Q: What does r2SCAN give for Ir2Al8Ge (space group C2/m)?
A: The first-neighbor distance r(Al–Al) is 2.40 Å, the closest Ir–Al contact distance is 2.54 Å and the closest Al–Ge contact distance is 2.56 Å.

Q: What does r2SCAN give for TaPt3 (space group P63/mmc)?
A: The first-neighbor distance r(Pt–Pt) is 2.74 Å and the closest Ta–Pt contact distance is 2.78 Å.

Task: estimate the r2SCAN result for Ni3Ir (space group Cmmm).
Answer: closest Ni–Ir contact distance 2.54 Å and first-neighbor distance r(Ni–Ni) 2.54 Å

Q: What does r2SCAN give for AgVCl6 (space group R-3)?
A: The closest V–Cl contact distance is 2.27 Å and the closest Ag–Cl contact distance is 2.67 Å.

Q: What does r2SCAN give for CeOsSi (space group P4/nmm)?
A: The closest Os–Si contact distance is 2.44 Å and the closest Ce–Os contact distance is 3.04 Å.

Task: estimate the r2SCAN result for Eu6SeO12 (space group R-3).
Answer: closest Se–O contact distance 1.84 Å and closest Eu–O contact distance 2.20 Å

Task: estimate the r2SCAN result for La3Fe2In3 (space group C2/m).
Answer: first-neighbor distance r(Fe–Fe) 2.59 Å, closest La–Fe contact distance 2.66 Å, closest Fe–In contact distance 2.67 Å and closest La–In contact distance 3.29 Å

Task: estimate the r2SCAN result for SrCo2Si2 (space group Fddd).
Answer: closest Co–Si contact distance 2.24 Å and closest Sr–Si contact distance 3.17 Å